Compound; Symmetry; Theory; Result
Hf₅Hg; P4/mmm, tetragonal; HSE06; heat of formation -0.04 eV atom⁻¹
LaMg₂P₂; P3̄m1, trigonal; PBEsol; bulk modulus 74 GPa